Simulation summary

Na2ThAs2 (P-3m1) / DFT-PBEsol / formation energy per atom -0.81 eV atom⁻¹
Ca2CdPt4Ge3 (P-4m2) / MACE-MPA-0 (machine-learned potential) (remark: without LO-TO splitting) / highest optical phonon frequency at Γ 226 cm-1
Hf2VAl (P4/mmm) / DFT-r2SCAN / real permittivity ε′ at 633 nm 10 / imaginary part of the dielectric constant at a wavelength of 633 nm 23
KAs4O6I (P6/mmm), electrons / r2SCAN + spin-orbit coupling / maximum power factor divided by relaxation time at room temperature with a Seebeck coefficient magnitude of at least 100 μV/K 9.8 ×10¹⁰ W/(m K² s)
Zn2GeSiAs4 (I-4) / r2SCAN+rVV10 / density 5.07 g/cm³ / decomposition energy (negative if stable) 0 meV/atom / E_coh 3.30 eV atom⁻¹
Sm2Ru2O7 (Fd-3m) / DFT-r2SCAN / elastic constant C11 323 GPa / elastic constant C12 147 GPa / elastic constant C44 93.0 GPa
PdAg14Au (Amm2) / DFT-r2SCAN / volume per atom 17.1 Å³ per atom
BeCdZnTe3 (P3m1), (11-20) surface, 8.5 Å film / DFT-PBEsol / surface EA 3.40 eV